Simulation summary

* Cu2ICl (P-4m2): GFN1-xTB (tight binding) volume of the conventional unit cell 100.2 Å³, number of formula units Z 1, volume per atom 25.06 Å³
* orthorhombic AcTe₂S (Cmcm, No. 63): rev-vdW-DF2 volume of the conventional unit cell 481.9 Å³, number of atoms in the cell 16
* WMo3S3Se5 (P3m1): PET-OMat-S+D3(BJ) (machine-learned potential) volume of the conventional unit cell 226.9 Å³, number of atoms in the cell 12
* monoclinic CuTa₂W₅ (Pm, No. 6): HSE03 volume of the conventional unit cell 127.5 Å³, number of atoms in the cell 8
* YScIn2N4 (C2/m): rev-vdW-DF2 volume of the conventional unit cell (16 atoms) 208.8 Å³, volume per atom 13.05 Å³
* orthorhombic KLaHf₂O₆ (Amm2, No. 38): PBEsol volume of the conventional unit cell (20 atoms) 272.7 Å³
* TlSbS2 (P21/m): r2SCAN+rVV10 volume of the conventional unit cell (Z = 2) 205.0 Å³
* orthorhombic Cs₂SnP₂ (Ibam, No. 72): HSEsol volume of the conventional unit cell 722.6 Å³, number of atoms in the cell 20, volume per atom 36.13 Å³